Computed values

Calculations on intermetallic AcNi3Cu2 (P6/mmm) with r2SCAN yield an Ac 6d PDOS at E_F (states/eV/Ac atom) of 0.35, an Ac 5f PDOS at E_F (states/eV/Ac atom) of 0.072, a Ni 3d PDOS at E_F (states/eV/Ni atom) of 0.68 and a Cu 3d PDOS at E_F (states/eV/Cu atom) of 0.074.
Calculations on Ba2PdCu3Sb4 (barium palladium copper antimonide) (P-4m2) with r2SCAN yield a Ba 5d PDOS at E_F (states/eV/Ba atom) of 0.27, a Pd 4d PDOS at E_F (states/eV/Pd atom) of 0.44, a Cu 3d PDOS at E_F (states/eV/Cu atom) of 0.14, a Sb 5s PDOS at E_F (states/eV/Sb atom) of 0.037 and a Sb 5p PDOS at E_F (states/eV/Sb atom) of 0.52.
Calculations on Sc4BBr6 (Pbam) with r2SCAN+rVV10 yield a Sc 3d PDOS at E_F (states/eV/Sc atom) of 0.80, a B 2p PDOS at E_F (states/eV/B atom) of 0.043 and a Br 4p PDOS at E_F (states/eV/Br atom) of 0.029.
With r2SCAN, we obtain for Y4AsPS2 (P2/m) an Y 4d PDOS at E_F (states/eV/Y atom) of 0.53, an As 4s PDOS at E_F (states/eV/As atom) of 0.003, an As 4p PDOS at E_F (states/eV/As atom) of 0.086, a P 3p PDOS at E_F (states/eV/P atom) of 0.070 and a S 3p PDOS at E_F (states/eV/S atom) of 0.070.
With r2SCAN, we obtain for CoAuSn4 (P4/mmm) a Co 3d PDOS at E_F (states/eV/Co atom) of 0.78, an Au 5d PDOS at E_F (states/eV/Au atom) of 0.090, a Sn 5s PDOS at E_F (states/eV/Sn atom) of 0.092 and a Sn 5p PDOS at E_F (states/eV/Sn atom) of 0.24.
Calculations on intermetallic BaAgAuZn2 (Imm2) with r2SCAN yield a Ba 5d PDOS at E_F (states/eV/Ba atom) of 0.75, an Ag 4d PDOS at E_F (states/eV/Ag atom) of 0.030, an Au 5d PDOS at E_F (states/eV/Au atom) of 0.047 and a Zn 3d PDOS at E_F (states/eV/Zn atom) of 0.005.
Calculations on intermetallic MnFeZnGa (I-4m2) with r2SCAN yield a Mn 3d PDOS at E_F (states/eV/Mn atom) of 0.36, a Fe 3d PDOS at E_F (states/eV/Fe atom) of 0.64, a Zn 3d PDOS at E_F (states/eV/Zn atom) of 0.011, a Ga 4s PDOS at E_F (states/eV/Ga atom) of 0.027 and a Ga 4p PDOS at E_F (states/eV/Ga atom) of 0.23.
Calculations on Li3La3InSi2 (lithium lanthanum indium silicide) (P-62m) with r2SCAN yield a La 5d PDOS at E_F (states/eV/La atom) of 0.29, a La 4f PDOS at E_F (states/eV/La atom) of 0.041, an In 5s PDOS at E_F (states/eV/In atom) of 0.015, an In 5p PDOS at E_F (states/eV/In atom) of 0.96 and a Si 3p PDOS at E_F (states/eV/Si atom) of 0.20.
With r2SCAN, we obtain for Gd2CoSi2 (gadolinium cobalt silicide) (C2/m) a Gd 5d PDOS at E_F (states/eV/Gd atom) of 0.55, a Gd 4f PDOS at E_F (states/eV/Gd atom) of 0.023, a Co 3d PDOS at E_F (states/eV/Co atom) of 1.05 and a Si 3p PDOS at E_F (states/eV/Si atom) of 0.27.
Calculations on ZnGa15 (P-6m2) with r2SCAN yield a Zn 3d PDOS at E_F (states/eV/Zn atom) of 0.013, a Ga 4s PDOS at E_F (states/eV/Ga atom) of 0.11 and a Ga 4p PDOS at E_F (states/eV/Ga atom) of 0.27.
Calculations on intermetallic Ba2SrAg3 (P4/mmm) with r2SCAN yield a Ba 5d PDOS at E_F (states/eV/Ba atom) of 1.32, a Sr 4d PDOS at E_F (states/eV/Sr atom) of 1.04 and an Ag 4d PDOS at E_F (states/eV/Ag atom) of 0.038.
Calculations on Ni8AlGe2 (nickel aluminum germanide) (Immm) with r2SCAN yield a Ni 3d PDOS at E_F (states/eV/Ni atom) of 0.55, an Al 3p PDOS at E_F (states/eV/Al atom) of 0.19, a Ge 4s PDOS at E_F (states/eV/Ge atom) of 0.042 and a Ge 4p PDOS at E_F (states/eV/Ge atom) of 0.21.
Calculations on intermetallic Mg8PdPt2 (Immm) with r2SCAN yield a Pd 4d PDOS at E_F (states/eV/Pd atom) of 0.11 and a Pt 5d PDOS at E_F (states/eV/Pt atom) of 0.13.
With r2SCAN, we obtain for intermetallic Nb4W3Rh (Pmmm) a Nb 4d PDOS at E_F (states/eV/Nb atom) of 0.47, a W 5d PDOS at E_F (states/eV/W atom) of 0.61 and a Rh 4d PDOS at E_F (states/eV/Rh atom) of 0.65.
With r2SCAN, we obtain for YNb4N6 (yttrium niobium nitride) (Cmcm) an Y 4d PDOS at E_F (states/eV/Y atom) of 0.025, a Nb 4d PDOS at E_F (states/eV/Nb atom) of 0.44 and a N 2p PDOS at E_F (states/eV/N atom) of 0.064.
With r2SCAN, we obtain for Ca3Hf2ZrAs6 (calcium hafnium zirconium arsenide) (C2/m) a Ca 3d PDOS at E_F (states/eV/Ca atom) of 0.076, a Hf 5d PDOS at E_F (states/eV/Hf atom) of 0.16, a Zr 4d PDOS at E_F (states/eV/Zr atom) of 0.21, an As 4s PDOS at E_F (states/eV/As atom) of 0.001 and an As 4p PDOS at E_F (states/eV/As atom) of 0.092.